First-principles data

At the r²SCAN+rVV10 level, ML tungsten disulfide/PtTe shows an unrelaxed work of separation W_sep of 0.326 J/m^2, a vertical distance between the monolayer and the surface of 3.414 Å, a WF of the contact of 4.783 eV and a vacuum level shift on adding the 2D layer of 0.071 eV.